Computed values

rhombohedral AlGa₄AsSb₄ (R3m) was studied in HISS, where its unit cell volume (hexagonal axes) equals 818.5 Å³, its number of formula units Z equals 3 and its volume per atom equals 27.28 Å³.
Within PET-OMAD-S (machine-learned potential), SrSn3Te4 (Pm-3m) is found to have a cell volume V of 260.0 Å³ and a number of formula units Z of 1.
Within DFT (r2SCAN), hexagonal MgCs₆C₄₈ (P6/mmm) is found to have a unit cell volume of 771.6 Å³, a number of atoms in the cell of 55 and a volume per atom of 14.03 Å³.
rhombohedral RbCsHBr (R3m) was studied in AM05, where its unit cell volume (hexagonal axes, Z = 3) equals 461.3 Å³.
orthorhombic ZrLaNO₂ (I2₁2₁2₁) was studied in SevenNet-0 (machine-learned potential), where its volume of the unit cell equals 290.2 Å³ and its number of atoms in the cell equals 20.
trigonal AlGaNAs (P3m1) was studied in PET-MAD-S 1.6 (machine-learned potential), where its volume of the unit cell equals 66.03 Å³ and its number of atoms in the cell equals 4.
monoclinic ordered InAs₀.₅P₀.₅ (Cm) was studied in PET-OMat-S (machine-learned potential), where its unit-cell volume (16 atoms) equals 448.4 Å³.
Within PET-MAD-S 1.6 (machine-learned potential), tetragonal Zn₃AuBa (I4mm) is found to have a unit cell volume (10 atoms) of 222.9 Å³.
Within optB88-vdW, cubic Cu₄AgNb (F4̄3m) is found to have a volume of the conventional unit cell of 327.7 Å³, a number of formula units Z of 4 and a volume per atom of 13.65 Å³.
Within MACE-MPA-0 (machine-learned potential), cubic PtCo₃N (Pm3̄m) is found to have a unit-cell volume of 53.22 Å³, a number of formula units Z of 1 and a volume per atom of 10.64 Å³.
HgCdAsBr (Pmma) was studied in r²SCAN+rVV10, where its unit-cell volume (16 atoms) equals 486.9 Å³.
Within DFT (PBEsol), hexagonal TaN (P6₃/mmc) is found to have a conventional cell volume of 41.76 Å³ and a number of formula units Z of 2.